{"compound": "Ti3V3Si2B", "space_group": "P-62m", "method": "r²SCAN", "cell volume V (9 atoms) [Å³]": 121.2, "volume per atom [Å³]": 13.47}
{"compound": "SnGe2Si3N8", "space_group": "Pm", "method": "MACE-MPA-0 (machine-learned potential)", "cell volume V [Å³]": 170.2, "number of formula units Z": 1}